First-principles data

Calculations on SrAg4Au2 (space group Cmmm, #65) with r2SCAN yield a B_0 of 79 GPa.
With r²SCAN with HSE06 band edges, we obtain for a magnesium-for-aluminum substitution in BaAl4S7 (space group Pmn2_1, #31) (4b position, fractional coordinates 0.25, 0.18, 0.42, optimal growth conditions for forming the defect) (remark: further charges may be stable) a defect formation energy at mid-gap of 0.35 eV.
With r²SCAN+rVV10, we obtain for C13H18BrNO2S (space group P-1) an average Bader charge of C of 0.01 e, an average Bader charge of H of 0.06 e, an average Bader charge of O of -1.39 e, an average Bader charge of N of -1.42 e, an average Bader charge of S of 3.19 e and an average Bader charge of Br of -0.21 e.
With GFN1-xTB (tight binding), we obtain for laitakarite (Bi4Se3) (space group R-3m, #166) a lowest ω_opt(Γ) (< 0 if imaginary) of 26.74 cm^-1.
Calculations on Li2MnSnCl6 (space group R3, #146) with r²SCAN+U yield an electric field gradient V_zz at Mn of 0.193 ×10²¹ V/m², a Mn quadrupolar asymmetry parameter η_Q of 0.00, a magnitude of the Mn quadrupole coupling constant of 1.54 MHz, a highest ν_NQR(Mn) of 0.463 MHz, an electric field gradient V_zz at Sn of 1.42 ×10²¹ V/m² and a Sn quadrupolar asymmetry parameter η_Q of 0.02.
Calculations on Pd8PtAs2 (space group C2/m, #12) with r2SCAN yield an unscreened free-carrier plasma energy ħω_p of 3.43 eV, a lowest of the three principal unscreened plasma energies of 2.97 eV, a Q_LSP (−ε′/ε″) at 633 nm of 0.39, a solar absorptance α_s (opaque) of 35 %, a fraction of daylight transmitted by a 10-nm-thick film of 24 % and a width of the hyperbolic frequency range of 0.00 eV.
With r2SCAN, we obtain for Sc3RhO6 (space group R-3, #148) a Sc 3d electron count per atom (filled states) of 1.2, an occupied Sc 3d band center relative to the valence band maximum of -4.01 eV, a Rh 4d electron count per atom (filled states) of 7.3, an occupied Rh 4d band center relative to the valence band maximum of -2.16 eV, an O 2p electron count per atom (filled states) of 5.0 and an occupied O 2p band center relative to the valence band maximum of -3.69 eV.
With HSE06, we obtain for Te on Cd's site in Cd3BeTe4 (space group P-43m) a transition level ε(1+/2+) measured from the VBM of 0.24 eV, a transition level ε(1+/2+) measured down from the CBM of 1.86 eV, a transition level ε(0/1+) measured from the VBM of 0.47 eV, a transition level ε(0/1+) measured down from the CBM of 1.63 eV, a transition level ε(2-/0) measured from the VBM of 1.46 eV and a transition level ε(2-/0) measured down from the CBM of 0.64 eV.
Calculations on La3Ag4Au2 (space group C2/m) with r2SCAN yield a N_5d(E_F) of La in states/(eV·La atom) of 1.38, a N_4f(E_F) of La in states/(eV·La atom) of 0.17, a N_4d(E_F) of Ag in states/(eV·Ag atom) of 0.040 and a N_5d(E_F) of Au in states/(eV·Au atom) of 0.065.
Calculations on BaMg5As4 (space group P-3m1) with r²SCAN with spin–orbit coupling yield a valence-band split-off energy of 0.28 eV, a valence-band spin-splitting energy of 0.00 meV, a valence-band spin-splitting constant of 0.00 eV Å, a CB spin splitting of 0.00 meV and a linear spin-splitting coefficient of the conduction band of 0.00 eV Å.
With r2SCAN, we obtain for In3Al2F9 (space group R-3c) an average electron effective mass of 0.89 mₑ.
With r²SCAN+rVV10, we obtain for Fddd TiGe2(010) on P63/mmc AuSn(0001) a shortest interatomic distance across the interface of 2.59 Å.
With r2SCAN, we obtain for ScTi3 (space group Pmmn) a CIELAB lightness L* of 80, an a* value of 0.00, a CIE 1976 b* coordinate of 0.00 and a CIE 1976 a,b chroma of 0.00.
With LDA, we obtain for Mg2ZnSb2 (space group P3m1, #156) a calculated band gap E_g of 0.00 eV.
Calculations on CsLiCeCl6 (space group P-31c, #163) with r²SCAN+rVV10 yield an average Bader charge of Cs of 0.90 e, an average Bader charge of Li of 0.92 e, an average Bader charge of Ce of 2.22 e and an average Bader charge of Cl of -0.67 e.
Calculations on Zr2TaAlB8 (space group P6/mmm, #191) with r2SCAN yield a D(E_F) of 0.19 per eV per atom.
With r2SCAN, we obtain for CaZn2Ti2O7 (space group Imm2, #44) (remark: signs depend on the cell's orientation) a second harmonic generation (SHG) coefficient d31 of -10.3 pm/V, a second harmonic generation (SHG) coefficient d32 of -9.31 pm/V and a second harmonic generation (SHG) coefficient d33 of 3.51 pm/V.
With HSE06 with spin–orbit coupling, we obtain for electrons in P2O5 (space group Fdd2, #43) a S (600 K, doping 1e+18 cm⁻³) of -504 μV/K, a S (600 K, doping 1e+19 cm⁻³) of -308 μV/K and a S (600 K, doping 1e+20 cm⁻³) of -132 μV/K.
Calculations on Pd3As2 (space group Ibam, #72) with r2SCAN yield a reflectance at 450 nm of 56 %, a reflectance at 550 nm of 60 %, a reflectance at 633 nm of 60 % and a reflectance at 650 nm of 60 %.
Calculations on ZrSnO4 (space group Cmmm, #65) with r2SCAN yield a ⟨V_Bader⟩(Zr) of 10.1 Å^3, a ⟨V_Bader⟩(Sn) of 10.1 Å^3 and a ⟨V_Bader⟩(O) of 13.8 Å^3.
With rVV10, we obtain for KCaSb (space group P4/nmm, #129) a B_0 of 20 GPa.
Calculations on La2AlSi2 (space group P4/mbm) with r2SCAN yield a formation energy of -0.68 eV/atom.
Calculations on Cd3ZnSe4 (space group R3m, #160) with r²SCAN+rVV10 yield a calculated band gap E_g of 1.07 eV.
Calculations on LuZn3As3 (space group P6_3/mmc, #194) with r²SCAN shifted to the HSE06 gap yield a calculated absorption onset relative to the band gap of 1.12 eV, an optical absorption edge at 10 μm⁻¹ (direct transitions only) of 2.33 eV, a direct absorption coefficient at 589 nm of 5.0 per μm and a photovoltaic efficiency limit of a 0.5 μm film from direct optical transitions of 7.8 %.
Calculations on Gd2SCl4 (space group C2/c) with r2SCAN yield a B/G ratio of 2.29, a longitudinal sound velocity of 4.10 km/s, a shear sound velocity of 2.15 km/s, an average elastic wave velocity v_m of 2.41 km/s, a characteristic Debye temperature Θ of 249 K and a lower limit of lattice thermal conductivity of 0.56 W/m·K.
Calculations on I23 Bi12GeO20(100) on Pbca HfO2(001) with r²SCAN+rVV10 yield an ideal work of separation of 1.60 J/m², a shortest interatomic distance across the interface of 2.01 Å and an interfacial dipole energy of -2.45 eV.
Calculations on holes in diamond (C) with HSE06 with spin–orbit coupling yield a peak τ-scaled power factor σS²/τ at 300 K of 13 ×10¹⁰ W/(m K² s), a peak τ-scaled power factor σS²/τ at 600 K of 37 ×10¹⁰ W/(m K² s) and a peak τ-scaled power factor σS²/τ at 900 K of 66 ×10¹⁰ W/(m K² s).
Calculations on Cu vacancy in Tb3CuSiSe7 (space group P63) (in the growth that favours it most) with r²SCAN with HSE06 band edges (remark: further charges may be stable) yield a formation energy at the VBM for charge state +1 of 1.07 eV, a formation energy at the VBM for charge state 0 of 0.92 eV and a formation energy at the VBM for charge state -1 of 1.17 eV.
With HSE06, we obtain for Na2BaSrB2O6 (space group Cm, #8) (remark: doubtful) a directional harmonic mean hole mass ⟨1/m_h*⟩⁻¹ of 2.439 mₑ.
Calculations on CuAlTe2 (space group Pna21) with r²SCAN+rVV10 yield a formation energy of -0.39 eV/atom.
Calculations on a Pbcn CaNb2O6(100)/Pn-3m Cu2O(111) heterostructure with r²SCAN+rVV10 with HSE06 band edges yield a VBO (CaNb2O6 − Cu2O) of -2.75 eV and a CBO (CaNb2O6 − Cu2O) of 0.586 eV.
With r²SCAN with spin–orbit coupling, we obtain for BaSr2Sb2 (space group P-3m1, #164) (remark: The undoped crystal's own electrons and holes change the coefficient by 10 μV/K or more up to 10¹⁸ per cm³ at 900 K, and the second set's often at heavier doping and lower temperature too. Those values hang on the gap, and on giving electrons and holes the same relaxation time. r2SCAN usually makes a gap too narrow. HSE06 gives these bands a gap of 1.58 eV) a Seebeck coefficient S (undoped, DOS scattering, 900 K) of -415 μV/K.